| Compound | Symmetry | Method | Remark | Result |
|---|---|---|---|---|
| Li4IrO4 | #12 | PBEsol | not the ground state | net magnetic moment 2.99 μB per formula unit |
| MnBr2 | P2/m | r2SCAN+rVV10 | - | total spin moment 2.50 μB/formula unit |
| MgAl2SiP4 | Pmn21 | r2SCAN | - | magnetic moment 0.00 μB/formula unit |
| Al5N6 | #44 | r2SCAN | - | magnetic moment 0.00 μB per formula unit |
| Cu2MnSnOSe3 | #8 | PBEsol | another spin order may be lower | net moment per formula unit 4.85 μB |
| Nb3Rh | Pm-3n | r2SCAN | - | net magnetic moment 0.00 μB per formula unit |
| NaLiW2N2F8 | #115 | PBE | - | total magnetic moment per formula unit 0.00 μB |
| BaLaNiO4 | I4mm | r2SCAN+rVV10 | the magnetic order is undecided | net magnetic moment 0.00 μB/formula unit |
| Ti2MoN4 | #176 | r2SCAN | - | total magnetic moment per formula unit 0.00 μB |
| Mg2HgTe3 | #9 | r2SCAN+rVV10 | - | total spin moment 0.00 μB per formula unit |
| Lu2NiIr | #225 | r2SCAN | - | magnetic moment 0.00 μB/formula unit |
| LiMnScS3 | P6322 | r2SCAN+rVV10 | - | magnetic moment 0.00 μB per formula unit |
| Os2Al3 | #139 | r2SCAN+rVV10 | - | total magnetic moment per formula unit 0.00 μB |
| HfCo8 | I4/mmm | r2SCAN | - | total spin moment 12.56 μB per formula unit |
| FeRh4ZnIn2 | P4/mmm | r2SCAN | - | magnetic moment 4.53 μB/formula unit |
| Ag3ZnF7 | #8 | r2SCAN | - | net magnetic moment 0.00 μB per formula unit |